{"formula": "SnCuAsS₄", "sg": "Imma", "case": "holes", "xc": "HSE06 + SOC", "peak thermoelectric power factor per relaxation time at room temperature [×10¹⁰ W/(m K² s)]": 23, "peak thermoelectric power factor per relaxation time at 600 K [×10¹⁰ W/(m K² s)]": 44, "peak thermoelectric power factor per relaxation time at 900 K [×10¹⁰ W/(m K² s)]": 62}
{"formula": "ordered W₀.₈₇₅Mo₀.₁₂₅Se₂", "sg": "P-6m2", "case": "holes", "xc": "r2SCAN + SOC", "remark": "The undoped crystal's own electrons and holes change the coefficient by 10 μV/K or more up to 10¹⁸ per cm³ at 900 K, and the second set's often at heavier doping and lower temperature too. Those values hang on the gap, and on giving electrons and holes the same relaxation time. r2SCAN usually makes a gap too narrow. HSE06 gives these bands a gap of 1.40 eV", "highest power factor normalised by the relaxation time at room temperature with a Seebeck coefficient of magnitude no less than 100 microvolts per K [×10¹⁰ W/(m K² s)]": 7.1}
{"formula": "CuGaSeS", "sg": "Cc", "case": "holes", "xc": "r2SCAN + SOC", "remark": "The undoped crystal's own electrons and holes change the coefficient by 10 μV/K or more up to 10¹⁸ per cm³ at 900 K, and the second set's often at heavier doping and lower temperature too. Those values hang on the gap, and on giving electrons and holes the same relaxation time. r2SCAN usually makes a gap too narrow. HSE06 gives these bands a gap of 1.72 eV", "peak thermoelectric power factor per relaxation time at room temperature [×10¹⁰ W/(m K² s)]": 14, "peak thermoelectric power factor per relaxation time at 600 K [×10¹⁰ W/(m K² s)]": 40, "peak thermoelectric power factor per relaxation time at 900 K [×10¹⁰ W/(m K² s)]": 63}
{"formula": "Be₃ZnSe₄", "sg": "P-43m", "case": "holes", "xc": "HSE06 + SOC", "peak thermoelectric power factor per relaxation time at room temperature [×10¹⁰ W/(m K² s)]": 7.3, "peak thermoelectric power factor per relaxation time at 600 K [×10¹⁰ W/(m K² s)]": 26, "peak thermoelectric power factor per relaxation time at 900 K [×10¹⁰ W/(m K² s)]": 53}